{"formula": "orthorhombic TiMoNiAl5", "sg": "Pmm2", "xc": "r2SCAN", "conventional cell volume [Å³]": 116.3, "number of formula units Z": 1, "volume per atom [Å³]": 14.54}
{"formula": "tetragonal Zr5Zn", "sg": "P4/mmm", "xc": "HISS", "conventional cell volume (6 atoms) [Å³]": 133.0, "volume per atom [Å³]": 22.17}
{"formula": "rhombohedral elemental sulfur", "sg": "R-3", "xc": "PBEsol", "conventional cell volume (hexagonal axes) [Å³]": 412.2, "number of atoms in the cell": 18}
{"formula": "hexagonal VCrP2", "sg": "P-6m2", "xc": "r2SCAN", "conventional cell volume (4 atoms) [Å³]": 51.28, "volume per atom [Å³]": 12.82}
{"formula": "orthorhombic Zr4InBi", "sg": "Cmmm", "xc": "MACE-MPA-0 (machine-learned potential)", "conventional cell volume (Z = 2) [Å³]": 273.5}
{"formula": "trigonal Ti2NiF9", "sg": "P-3m1", "xc": "CHGNet 0.3.0 (machine-learned potential)", "conventional cell volume [Å³]": 181.8, "number of atoms in the cell": 12}
{"formula": "4H-stannic sulfide", "xc": "LDA", "conventional cell volume (Z = 2) [Å³]": 131.2}
{"formula": "monoclinic Ti3Ga4", "sg": "P2/m", "xc": "r2SCAN", "conventional cell volume (14 atoms) [Å³]": 216.6, "volume per atom [Å³]": 15.47}
{"formula": "cubic Ba2ScSbO6", "sg": "Fm-3m", "xc": "LDA", "conventional cell volume [Å³]": 536.2, "number of formula units Z": 4}
{"formula": "Cd4HgSTe4", "sg": "R3m", "xc": "Stillinger-Weber (force field)", "conventional cell volume (hexagonal axes) [Å³]": 958.2, "number of atoms in the cell": 30, "volume per atom [Å³]": 31.94}
{"formula": "trigonal TaNbC", "sg": "P3m1", "xc": "PBE", "conventional cell volume [Å³]": 42.16, "number of atoms in the cell": 3, "volume per atom [Å³]": 14.05}
{"formula": "tetragonal RhGeRuO6", "sg": "P42nm", "xc": "r2SCAN", "conventional cell volume (Z = 2) [Å³]": 181.6}
{"formula": "tetragonal FeAu4", "sg": "I4/mmm", "xc": "r2SCAN", "conventional cell volume [Å³]": 166.0, "number of formula units Z": 2}
{"formula": "cubic antimony sesquioxide (Sb2O3)", "sg": "Fd-3m", "xc": "vdW-DF3-opt2", "conventional cell volume (Z = 16) [Å³]": 1380, "volume per atom [Å³]": 17.25}
{"formula": "triclinic BeInVF6", "sg": "P1", "xc": "r2SCAN+U+rVV10", "conventional cell volume [Å³]": 130.7, "number of formula units Z": 1}
{"formula": "orthorhombic NbPd", "sg": "Pmma", "xc": "HISS", "conventional cell volume (4 atoms) [Å³]": 63.68}
{"formula": "cubic ZrNiRuAl", "sg": "F-43m", "xc": "r2SCAN", "conventional cell volume [Å³]": 237.6, "number of atoms in the cell": 16}
{"formula": "rhombohedral GST-124", "xc": "PET-OMAD-S (machine-learned potential)", "conventional cell volume (hexagonal axes, 21 atoms) [Å³]": 604.5}
{"formula": "monoclinic Mn4O(PO4)2", "sg": "P21/c", "xc": "r2SCAN+U", "conventional cell volume [Å³]": 712.8, "number of atoms in the cell": 60}
{"formula": "cubic YRh2", "sg": "Fd-3m", "xc": "PBE", "conventional cell volume (24 atoms) [Å³]": 429.8, "volume per atom [Å³]": 17.91}
{"formula": "tetragonal LiLaO2", "sg": "P4/nmm", "xc": "PBEsol", "conventional cell volume (8 atoms) [Å³]": 113.7, "volume per atom [Å³]": 14.21}
{"formula": "monoclinic K4Hg3MoS8", "sg": "P2", "xc": "r2SCAN+rVV10", "conventional cell volume [Å³]": 431.5, "number of formula units Z": 1}
{"formula": "trigonal Mg2HgZn3O6", "sg": "P3m1", "xc": "SevenNet-l3i5 (machine-learned potential)", "conventional cell volume (12 atoms) [Å³]": 158.7, "volume per atom [Å³]": 13.22}
{"formula": "monoclinic HgCd5Se5Te", "sg": "Cm", "xc": "PET-MAD-S 1.6 (machine-learned potential)", "conventional cell volume (24 atoms) [Å³]": 720.6}
{"formula": "3R-MoSe2", "sg": "R3m", "xc": "vdW-DF-cx", "conventional cell volume (hexagonal axes, Z = 3) [Å³]": 184.1}
{"formula": "tetragonal HfTa", "sg": "I41/amd", "xc": "PBE", "conventional cell volume [Å³]": 319.4, "number of formula units Z": 8, "volume per atom [Å³]": 19.96}
{"formula": "stannite Cu2ZnGeS4", "sg": "I-42m", "xc": "r2SCAN", "conventional cell volume (Z = 2) [Å³]": 296.3}
{"formula": "Li8ZrSnO8", "sg": "Amm2", "xc": "LDA+U", "conventional cell volume (Z = 2) [Å³]": 369.3}
{"formula": "tetragonal ScAu2", "sg": "I4/mmm", "xc": "PBE", "conventional cell volume (Z = 2) [Å³]": 112.1}
{"formula": "SrNiH3", "sg": "Pm-3m", "xc": "r2SCAN", "conventional cell volume (5 atoms) [Å³]": 48.85, "volume per atom [Å³]": 9.770}
{"formula": "cubic copper dioxide (CuO2)", "sg": "Fd-3m", "xc": "PBE", "conventional cell volume [Å³]": 567.0, "number of atoms in the cell": 48}
{"formula": "rhombohedral Zr2TaNb2N5", "sg": "R3m", "xc": "PBEsol", "conventional cell volume (hexagonal axes, Z = 3) [Å³]": 329.2, "volume per atom [Å³]": 10.97}